DFT results

Within r2SCAN+rVV10, CHO (P-1) is found to have a shortest H–O distance of 0.97 Å, a shortest C–H distance of 1.08 Å, a shortest C–O distance of 1.23 Å and a C–C nearest-neighbor distance of 1.39 Å.
Zn4Cu5Pt (C2/m, No. 12) was studied in r²SCAN, where its shortest Cu–Zn distance equals 2.52 Å, its Cu–Cu nearest-neighbor distance equals 2.61 Å and its shortest Pt–Cu distance equals 2.61 Å.
Within r2SCAN+rVV10, GaPSe2S2 (P1, No. 1) is found to have a shortest P–S distance of 2.05 Å, a shortest P–Se distance of 2.21 Å and a shortest Ga–S distance of 2.30 Å.
Na3Tb2YTe6 (C2/m) was studied in r2SCAN+rVV10, where its shortest Y–Te distance equals 3.08 Å, its shortest Tb–Te distance equals 3.09 Å and its shortest Na–Te distance equals 3.21 Å.
Within r²SCAN, Mo3Ta3B4 (Amm2, No. 38) is found to have a B–B nearest-neighbor distance of 1.88 Å, a shortest Mo–B distance of 2.39 Å and a shortest Ta–B distance of 2.41 Å.
Within r²SCAN, Al3ZnCa (I-4m2, No. 119) is found to have an Al–Al nearest-neighbor distance of 2.56 Å, a shortest Zn–Al distance of 2.62 Å and a shortest Ca–Al distance of 3.25 Å.
GaSO4F (C2/c, No. 15) was studied in r²SCAN, where its shortest S–O distance equals 1.47 Å and its shortest Ga–F distance equals 1.90 Å.
Within r2SCAN+U, CrInO3 (R-3, No. 148) is found to have a shortest Cr–O distance of 2.01 Å and a shortest In–O distance of 2.10 Å.
Within r2SCAN+U, NiBiF6 (P312, No. 149) is found to have a shortest Ni–F distance of 1.97 Å and a shortest Bi–F distance of 2.16 Å.
Within r²SCAN, ErDy2SmN4 (P2/m, No. 10) is found to have a shortest Dy–N distance of 2.43 Å, a shortest Er–N distance of 2.45 Å and a shortest Sm–N distance of 2.48 Å.
TiEu3O6 (Cmc2_1, No. 36) was studied in r²SCAN, where its shortest Ti–O distance equals 1.81 Å and its shortest Eu–O distance equals 2.24 Å.
Ca7Co4Sn13 (P4/m) was studied in r²SCAN, where its shortest Co–Sn distance equals 2.50 Å, its Sn–Sn nearest-neighbor distance equals 2.90 Å and its shortest Ca–Sn distance equals 3.17 Å.
Ca2MgIr4Ga3 (P-4m2) was studied in r²SCAN, where its shortest Ir–Ga distance equals 2.45 Å, its shortest Mg–Ir distance equals 2.55 Å and its shortest Ca–Ga distance equals 3.19 Å.
Within r2SCAN+rVV10, Cs2Ce2CrSe6 (C2/m) is found to have a shortest Cr–Se distance of 2.62 Å, a shortest Ce–Se distance of 2.90 Å and a shortest Cs–Se distance of 3.56 Å.
Within r2SCAN+rVV10, K3HCl2 (Immm, No. 71) is found to have a shortest K–H distance of 2.90 Å and a shortest K–Cl distance of 3.06 Å.
NbSrF6 (C2, No. 5) was studied in r²SCAN, where its shortest Nb–F distance equals 1.97 Å and its shortest Sr–F distance equals 2.41 Å.
PdMg3 (Pnma, No. 62) was studied in r²SCAN, where its shortest Mg–Pd distance equals 2.67 Å.
Within r²SCAN, TiAgIn2 (P4/mmm) is found to have a shortest Ti–In distance of 2.97 Å and a shortest Ag–In distance of 3.01 Å.
Within r²SCAN, Ba8Si (I4/mmm, No. 139) is found to have a shortest Ba–Si distance of 3.54 Å and a Ba–Ba nearest-neighbor distance of 3.75 Å.
Within r²SCAN, RhTi2 (I4/mmm, No. 139) is found to have a shortest Ti–Rh distance of 2.68 Å.
Within r2SCAN+rVV10, C8H5LiO4 (P2_1/c, No. 14) is found to have a shortest H–O distance of 1.01 Å, a shortest H–C distance of 1.08 Å, a shortest C–O distance of 1.23 Å, a C–C nearest-neighbor distance of 1.39 Å and a shortest Li–O distance of 1.91 Å.
PtTa2Se2S4 (C2/m, No. 12) was studied in r2SCAN+rVV10, where its shortest Pt–S distance equals 2.33 Å, its shortest Pt–Se distance equals 2.46 Å and its shortest Ta–S distance equals 2.48 Å.
Pt7Rh4Ru (P-3m1, No. 164) was studied in r²SCAN, where its shortest Ru–Pt distance equals 2.70 Å and its shortest Rh–Pt distance equals 2.73 Å.
Within r²SCAN, rutile TaO2 (P4_2/mnm, No. 136) is found to have a shortest Ta–O distance of 2.00 Å.
PdNi4Sc5 (P4/mmm, No. 123) was studied in r²SCAN, where its shortest Sc–Ni distance equals 2.73 Å and its shortest Sc–Pd distance equals 2.83 Å.
Within r²SCAN, In3Zr5 (Fmmm, No. 69) is found to have a shortest Zr–In distance of 3.07 Å and a Zr–Zr nearest-neighbor distance of 3.11 Å.
IrAgS2 (P2_1/m, No. 11) was studied in r²SCAN, where its shortest Ir–S distance equals 2.36 Å and its shortest Ag–S distance equals 2.38 Å.
Within r²SCAN, ordered Hf0.5Zr0.5Au2 (P4/mmm, No. 123) is found to have a shortest Hf–Au distance of 2.89 Å, an Au–Au nearest-neighbor distance of 2.90 Å and a shortest Zr–Au distance of 2.93 Å.
Na3Ni3IO8 (R-3m) was studied in r2SCAN+U, where its shortest I–O distance equals 1.89 Å, its shortest Ni–O distance equals 2.04 Å and its shortest Na–O distance equals 2.34 Å.
Within r2SCAN+rVV10, ordered Cs1.5Na0.5AuAs (Pm, No. 6) is found to have a shortest Au–As distance of 2.48 Å, a shortest Na–Au distance of 3.18 Å, a shortest Cs–As distance of 3.50 Å and a shortest Cs–Na distance of 3.61 Å.
Within r²SCAN, Rh6CrMo3 (P2_1/m, No. 11) is found to have a shortest Cr–Rh distance of 2.65 Å, a shortest Mo–Rh distance of 2.67 Å and a Rh–Rh nearest-neighbor distance of 2.67 Å.
BaSnSiS4 (P21/m) was studied in r2SCAN+rVV10, where its shortest Si–S distance equals 2.11 Å, its shortest Sn–S distance equals 2.67 Å and its shortest Ba–S distance equals 3.14 Å.